DFT results

We ran r²SCAN+SOC on holes in Hg3TeSe2 in Cc (remark: The undoped crystal's own electrons and holes change the coefficient by 10 μV/K or more up to 10¹⁹ per cm³ at 300 K, up to 10²⁰ at 600 K and up to 10²⁰ at 900 K, and the second set's often at heavier doping and lower temperature too. Those values, of which some even have their sign reversed, hang on the gap, and on giving electrons and holes the same relaxation time. r2SCAN can close a real gap. HSE06 gives these bands a gap of 0.01 eV) and found that its Seebeck coefficient S at room temperature and doping concentration 1e+18 cm⁻³ is -39 uV/K, its Seebeck coefficient S at room temperature and doping concentration 1e+19 cm⁻³ is 100 uV/K, its Seebeck coefficient S at room temperature and doping concentration 1e+20 cm⁻³ is 106 uV/K and its Seebeck coefficient S at room temperature and doping concentration 1e+21 cm⁻³ is 37 uV/K.

When holes in BaSi in Cmcm, #63 is calculated with r²SCAN+SOC (remark: The undoped crystal's own electrons and holes change the coefficient by 10 μV/K or more up to 10²⁰ per cm³ at 300 K, up to 10²⁰ at 600 K and up to 10²¹ at 900 K, and the second set's often at heavier doping and lower temperature too. Those values, of which some even have their sign reversed, hang on the overlap, and on giving electrons and holes the same relaxation time. r2SCAN can close a real gap. HSE06 gives these bands no gap), the Seebeck coefficient S at room temperature and doping concentration 1e+18 cm⁻³ is -3 uV/K, the Seebeck coefficient S at room temperature and doping concentration 1e+19 cm⁻³ is -3 uV/K, the Seebeck coefficient S at room temperature and doping concentration 1e+20 cm⁻³ is -2 uV/K and the Seebeck coefficient S at room temperature and doping concentration 1e+21 cm⁻³ is 13 uV/K.

We ran HSE06+SOC on holes in C4H18Cl6Hg3N2O2S2 in P-1, #2 (remark: The holes are so heavy that they may hop rather than move in bands, which the calculation assumes) and found that its Seebeck coefficient S at room temperature and doping concentration 1e+18 cm⁻³ is 711 uV/K, its Seebeck coefficient S at room temperature and doping concentration 1e+19 cm⁻³ is 513 uV/K, its Seebeck coefficient S at room temperature and doping concentration 1e+20 cm⁻³ is 314 uV/K and its Seebeck coefficient S at room temperature and doping concentration 1e+21 cm⁻³ is 111 uV/K.

We ran HSE06+SOC on electrons in BeF4H4LiN in Pna2_1, #33 and found that its Seebeck coefficient S at room temperature and doping concentration 1e+18 cm⁻³ is -438 uV/K, its Seebeck coefficient S at room temperature and doping concentration 1e+19 cm⁻³ is -245 uV/K and its Seebeck coefficient S at room temperature and doping concentration 1e+20 cm⁻³ is -85 uV/K.

When holes in BiO8P2Y in I-4m2, #119 is calculated with HSE06+SOC, the Seebeck coefficient S at room temperature and doping concentration 1e+18 cm⁻³ is 590 uV/K, the Seebeck coefficient S at room temperature and doping concentration 1e+19 cm⁻³ is 393 uV/K, the Seebeck coefficient S at room temperature and doping concentration 1e+20 cm⁻³ is 206 uV/K and the Seebeck coefficient S at room temperature and doping concentration 1e+21 cm⁻³ is 57 uV/K.

We ran HSE06+SOC on electrons in As2CaSrZn in Cmc2_1, #36 and found that its Seebeck coefficient S at room temperature and doping concentration 1e+18 cm⁻³ is -388 uV/K, its Seebeck coefficient S at room temperature and doping concentration 1e+19 cm⁻³ is -200 uV/K and its Seebeck coefficient S at room temperature and doping concentration 1e+20 cm⁻³ is -69 uV/K.

When holes in RbBS2 in R-3c is calculated with HSE06+SOC, the Seebeck coefficient S at room temperature and doping concentration 1e+18 cm⁻³ is 561 uV/K, the Seebeck coefficient S at room temperature and doping concentration 1e+19 cm⁻³ is 364 uV/K, the Seebeck coefficient S at room temperature and doping concentration 1e+20 cm⁻³ is 177 uV/K and the Seebeck coefficient S at room temperature and doping concentration 1e+21 cm⁻³ is 39 uV/K.

When holes in C2H8NNaO6P2 in P-1 is calculated with r²SCAN+SOC, the Seebeck coefficient S at room temperature and doping concentration 1e+18 cm⁻³ is 655 uV/K, the Seebeck coefficient S at room temperature and doping concentration 1e+19 cm⁻³ is 456 uV/K, the Seebeck coefficient S at room temperature and doping concentration 1e+20 cm⁻³ is 260 uV/K and the Seebeck coefficient S at room temperature and doping concentration 1e+21 cm⁻³ is 81 uV/K.

We ran r²SCAN+SOC on holes in K2O7Se2 in C2/c, #15 (remark: The holes are so heavy that they may hop rather than move in bands, which the calculation assumes) and found that its Seebeck coefficient S at room temperature and doping concentration 1e+18 cm⁻³ is 779 uV/K, its Seebeck coefficient S at room temperature and doping concentration 1e+19 cm⁻³ is 580 uV/K, its Seebeck coefficient S at room temperature and doping concentration 1e+20 cm⁻³ is 382 uV/K and its Seebeck coefficient S at room temperature and doping concentration 1e+21 cm⁻³ is 185 uV/K.

When electrons in AlO4Ta in C2/m, #12 is calculated with r²SCAN+SOC, the Seebeck coefficient S at room temperature and doping concentration 1e+18 cm⁻³ is -623 uV/K, the Seebeck coefficient S at room temperature and doping concentration 1e+19 cm⁻³ is -426 uV/K, the Seebeck coefficient S at room temperature and doping concentration 1e+20 cm⁻³ is -233 uV/K and the Seebeck coefficient S at room temperature and doping concentration 1e+21 cm⁻³ is -68 uV/K.

We ran r²SCAN+SOC on holes in As3Cd2PSi2 in C2, #5 and found that its Seebeck coefficient S at room temperature and doping concentration 1e+18 cm⁻³ is 367 uV/K, its Seebeck coefficient S at room temperature and doping concentration 1e+19 cm⁻³ is 196 uV/K, its Seebeck coefficient S at room temperature and doping concentration 1e+20 cm⁻³ is 107 uV/K and its Seebeck coefficient S at room temperature and doping concentration 1e+21 cm⁻³ is 67 uV/K.

When holes in α-SnO in P4/nmm is calculated with HSE06+SOC, the Seebeck coefficient S at room temperature and doping concentration 1e+18 cm⁻³ is 464 uV/K, the Seebeck coefficient S at room temperature and doping concentration 1e+19 cm⁻³ is 367 uV/K, the Seebeck coefficient S at room temperature and doping concentration 1e+20 cm⁻³ is 172 uV/K and the Seebeck coefficient S at room temperature and doping concentration 1e+21 cm⁻³ is 32 uV/K.

We ran HSE06+SOC on electrons in ordered Ba0.8Ca0.2F2 in I4/m, #87 and found that its Seebeck coefficient S at room temperature and doping concentration 1e+18 cm⁻³ is -411 uV/K, its Seebeck coefficient S at room temperature and doping concentration 1e+19 cm⁻³ is -219 uV/K, its Seebeck coefficient S at room temperature and doping concentration 1e+20 cm⁻³ is -72 uV/K and its Seebeck coefficient S at room temperature and doping concentration 1e+21 cm⁻³ is -26 uV/K.

We ran HSE06+SOC on electrons in B3LaO10Sr4 in Cm, #8 and found that its Seebeck coefficient S at room temperature and doping concentration 1e+18 cm⁻³ is -416 uV/K, its Seebeck coefficient S at room temperature and doping concentration 1e+19 cm⁻³ is -225 uV/K, its Seebeck coefficient S at room temperature and doping concentration 1e+20 cm⁻³ is -77 uV/K and its Seebeck coefficient S at room temperature and doping concentration 1e+21 cm⁻³ is -22 uV/K.

We ran r²SCAN+SOC on holes in 2H-S2Sn and found that its Seebeck coefficient S at room temperature and doping concentration 1e+18 cm⁻³ is 674 uV/K, its Seebeck coefficient S at room temperature and doping concentration 1e+19 cm⁻³ is 476 uV/K, its Seebeck coefficient S at room temperature and doping concentration 1e+20 cm⁻³ is 279 uV/K and its Seebeck coefficient S at room temperature and doping concentration 1e+21 cm⁻³ is 105 uV/K.

We ran r²SCAN+SOC on electrons in CRh3Sm in Pm-3m, #221 (remark: The undoped crystal's own electrons and holes change the coefficient by 10 μV/K or more up to 10²¹ per cm³ at 300 K, up to 10²¹ at 600 K and up to 10²¹ at 900 K, and the second set's often at heavier doping and lower temperature too. Those values hang on the overlap, and on giving electrons and holes the same relaxation time. r2SCAN can close a real gap. In the DFT code and without spin-orbit coupling, HSE06 gives these bands no gap) and found that its Seebeck coefficient S at room temperature and doping concentration 1e+18 cm⁻³ is -8 uV/K, its Seebeck coefficient S at room temperature and doping concentration 1e+19 cm⁻³ is -8 uV/K, its Seebeck coefficient S at room temperature and doping concentration 1e+20 cm⁻³ is -8 uV/K and its Seebeck coefficient S at room temperature and doping concentration 1e+21 cm⁻³ is -8 uV/K.

We ran r²SCAN+SOC on electrons in NbFeP in Pnma (remark: The undoped crystal's own electrons and holes change the coefficient by 10 μV/K or more up to 10²¹ per cm³ at 300 K, up to 10²¹ at 600 K and up to 10²¹ at 900 K, and the second set's often at heavier doping and lower temperature too. Those values, of which some even have their sign reversed, hang on the overlap, and on giving electrons and holes the same relaxation time. r2SCAN can close a real gap) and found that its Seebeck coefficient S at room temperature and doping concentration 1e+18 cm⁻³ is -4 uV/K, its Seebeck coefficient S at room temperature and doping concentration 1e+19 cm⁻³ is -4 uV/K, its Seebeck coefficient S at room temperature and doping concentration 1e+20 cm⁻³ is -4 uV/K and its Seebeck coefficient S at room temperature and doping concentration 1e+21 cm⁻³ is -2 uV/K.

We ran HSE06+SOC on holes in FNSi2Sr6 in Fm-3m, #225 and found that its Seebeck coefficient S at room temperature and doping concentration 1e+18 cm⁻³ is 374 uV/K, its Seebeck coefficient S at room temperature and doping concentration 1e+19 cm⁻³ is 192 uV/K, its Seebeck coefficient S at room temperature and doping concentration 1e+20 cm⁻³ is 62 uV/K and its Seebeck coefficient S at room temperature and doping concentration 1e+21 cm⁻³ is 18 uV/K.

When electrons in V2O5 in C2/m is calculated with HSE06+SOC, the Seebeck coefficient S at room temperature and doping concentration 1e+18 cm⁻³ is -639 uV/K, the Seebeck coefficient S at room temperature and doping concentration 1e+19 cm⁻³ is -441 uV/K, the Seebeck coefficient S at room temperature and doping concentration 1e+20 cm⁻³ is -249 uV/K and the Seebeck coefficient S at room temperature and doping concentration 1e+21 cm⁻³ is -93 uV/K.

We ran r²SCAN+U+SOC on holes in Ca3CoO6Sc in R-3c, #167 and found that its Seebeck coefficient S at room temperature and doping concentration 1e+18 cm⁻³ is 628 uV/K, its Seebeck coefficient S at room temperature and doping concentration 1e+19 cm⁻³ is 430 uV/K, its Seebeck coefficient S at room temperature and doping concentration 1e+20 cm⁻³ is 240 uV/K and its Seebeck coefficient S at room temperature and doping concentration 1e+21 cm⁻³ is 97 uV/K.

We ran HSE06+SOC on holes in KAs4O6I in P6/mmm and found that its Seebeck coefficient S at room temperature and doping concentration 1e+18 cm⁻³ is 601 uV/K, its Seebeck coefficient S at room temperature and doping concentration 1e+19 cm⁻³ is 404 uV/K, its Seebeck coefficient S at room temperature and doping concentration 1e+20 cm⁻³ is 214 uV/K and its Seebeck coefficient S at room temperature and doping concentration 1e+21 cm⁻³ is 60 uV/K.

We ran r²SCAN+SOC on electrons in ilmenite-type O3SnZn in R-3, #148 and found that its Seebeck coefficient S at room temperature and doping concentration 1e+18 cm⁻³ is -304 uV/K, its Seebeck coefficient S at room temperature and doping concentration 1e+19 cm⁻³ is -128 uV/K and its Seebeck coefficient S at room temperature and doping concentration 1e+20 cm⁻³ is -34 uV/K.

We ran r²SCAN+SOC on electrons in Au2BaS4Si in I222, #23 and found that its Seebeck coefficient S at room temperature and doping concentration 1e+18 cm⁻³ is -358 uV/K, its Seebeck coefficient S at room temperature and doping concentration 1e+19 cm⁻³ is -172 uV/K and its Seebeck coefficient S at room temperature and doping concentration 1e+20 cm⁻³ is -50 uV/K.

We ran HSE06+SOC on electrons in Na3P3O6N3H3·H2O in C2 and found that its Seebeck coefficient S at room temperature and doping concentration 1e+18 cm⁻³ is -410 uV/K, its Seebeck coefficient S at room temperature and doping concentration 1e+19 cm⁻³ is -219 uV/K and its Seebeck coefficient S at room temperature and doping concentration 1e+20 cm⁻³ is -71 uV/K.

When electrons in GeNbRh in Pnma, #62 is calculated with r²SCAN+SOC (remark: The undoped crystal's own electrons and holes change the coefficient by 10 μV/K or more up to 10²¹ per cm³ at 300 K, up to 10²¹ at 600 K and up to 10²¹ at 900 K, and the second set's often at heavier doping and lower temperature too. Those values, of which some even have their sign reversed, hang on the overlap, and on giving electrons and holes the same relaxation time. HSE06 gives these bands no gap), the Seebeck coefficient S at room temperature and doping concentration 1e+18 cm⁻³ is 17 uV/K, the Seebeck coefficient S at room temperature and doping concentration 1e+19 cm⁻³ is 17 uV/K, the Seebeck coefficient S at room temperature and doping concentration 1e+20 cm⁻³ is 15 uV/K and the Seebeck coefficient S at room temperature and doping concentration 1e+21 cm⁻³ is -13 uV/K.

We ran r²SCAN+SOC on electrons in BiFO2Zn in P4mm, #99 and found that its Seebeck coefficient S at room temperature and doping concentration 1e+18 cm⁻³ is -412 uV/K, its Seebeck coefficient S at room temperature and doping concentration 1e+19 cm⁻³ is -217 uV/K and its Seebeck coefficient S at room temperature and doping concentration 1e+20 cm⁻³ is -64 uV/K.

When electrons in PbPo in Fm-3m, #225 is calculated with HSE06+SOC, the Seebeck coefficient S at room temperature and doping concentration 1e+18 cm⁻³ is 62 uV/K, the Seebeck coefficient S at room temperature and doping concentration 1e+19 cm⁻³ is 31 uV/K, the Seebeck coefficient S at room temperature and doping concentration 1e+20 cm⁻³ is -83 uV/K and the Seebeck coefficient S at room temperature and doping concentration 1e+21 cm⁻³ is -29 uV/K.

When holes in Mo2Se6W in P3m1, #156 is calculated with r²SCAN+SOC (remark: The undoped crystal's own electrons and holes change the coefficient by 10 μV/K or more up to 10¹⁸ per cm³ at 900 K, and the second set's often at heavier doping and lower temperature too. Those values hang on the gap, and on giving electrons and holes the same relaxation time. r2SCAN usually makes a gap too narrow. HSE06 gives these bands a gap of 1.30 eV), the Seebeck coefficient S at room temperature and doping concentration 1e+18 cm⁻³ is 482 uV/K, the Seebeck coefficient S at room temperature and doping concentration 1e+19 cm⁻³ is 288 uV/K, the Seebeck coefficient S at room temperature and doping concentration 1e+20 cm⁻³ is 118 uV/K and the Seebeck coefficient S at room temperature and doping concentration 1e+21 cm⁻³ is 35 uV/K.

We ran r²SCAN+SOC on holes in BaBi2Sr2 in P-3m1, #164 (remark: The undoped crystal's own electrons and holes change the coefficient by 10 μV/K or more up to 10¹⁸ per cm³ at 900 K, and the second set's often at heavier doping and lower temperature too. Those values hang on the gap, and on giving electrons and holes the same relaxation time. r2SCAN usually makes a gap too narrow. HSE06 gives these bands a gap of 1.01 eV) and found that its Seebeck coefficient S at room temperature and doping concentration 1e+18 cm⁻³ is 476 uV/K, its Seebeck coefficient S at room temperature and doping concentration 1e+19 cm⁻³ is 285 uV/K, its Seebeck coefficient S at room temperature and doping concentration 1e+20 cm⁻³ is 128 uV/K and its Seebeck coefficient S at room temperature and doping concentration 1e+21 cm⁻³ is 67 uV/K.

We ran HSE06+SOC on electrons in 4H-SeZn and found that its Seebeck coefficient S at room temperature and doping concentration 1e+18 cm⁻³ is -241 uV/K, its Seebeck coefficient S at room temperature and doping concentration 1e+19 cm⁻³ is -86 uV/K and its Seebeck coefficient S at room temperature and doping concentration 1e+20 cm⁻³ is -22 uV/K.

We ran HSE06+SOC on electrons in ordered Mg0.75Hg0.25S in P-43m, #215 and found that its Seebeck coefficient S at room temperature and doping concentration 1e+18 cm⁻³ is -307 uV/K, its Seebeck coefficient S at room temperature and doping concentration 1e+19 cm⁻³ is -131 uV/K and its Seebeck coefficient S at room temperature and doping concentration 1e+20 cm⁻³ is -35 uV/K.

We ran HSE06+SOC on holes in O5SiSr3 in I4/mcm, #140 and found that its Seebeck coefficient S at room temperature and doping concentration 1e+18 cm⁻³ is 765 uV/K, its Seebeck coefficient S at room temperature and doping concentration 1e+19 cm⁻³ is 567 uV/K, its Seebeck coefficient S at room temperature and doping concentration 1e+20 cm⁻³ is 370 uV/K and its Seebeck coefficient S at room temperature and doping concentration 1e+21 cm⁻³ is 181 uV/K.